DFT results

- AlPt3Ti2 in Cmmm, no. 65: r2SCAN average Bader charge of Ti 1.44 e, average Bader charge of Pt -1.63 e, average Bader charge of Al 2.01 e
- AuSr4 in Pm-3m, no. 221: r2SCAN average Bader charge of Sr 0.63 e, average Bader charge of Au -2.52 e
- Ba3Sn4Bi4 in Immm: r2SCAN+rVV10 average Bader charge of Ba 1.30 e, average Bader charge of Sn -0.30 e, average Bader charge of Bi -0.67 e
- Cu2AgGeF8 in P-1, no. 2: r2SCAN+U average Bader charge of Ag 0.81 e, average Bader charge of Cu 1.15 e, average Bader charge of Ge 2.80 e, average Bader charge of F -0.74 e